Calculated properties

r²SCAN+rVV10 predicts that melt-quenched amorphous silicon zirconium oxynitride (Zr/(Si+Zr) = 0.07, N/(N+O) = 0.2) (remark: a learned potential made the glass; the cells have voids; this method failed its lab check; its conductivities tend to be low) has an Allen–Feldman (AF) thermal conductivity at T = 300 K of 0.900 W m-1 K-1 and a thermal diffusivity at 300 K of 0.508 mm²/s.